At the PBEsol+D3(BJ)-ATM level, hexagonal Sc<sub>3</sub>Pd<sub>2</sub>GaSn<sub>3</sub> [P-6] (on the lattice of Sc3Pd2Al3Ga) shows a computed VBM–CBM gap of 0.00 eV.
At the DFT-PBEsol level, tetragonal Mn<sub>2</sub>Ta<sub>2</sub>CSi<sub>2</sub> [I4/mmm] shows a computed VBM–CBM gap of 0.00 eV.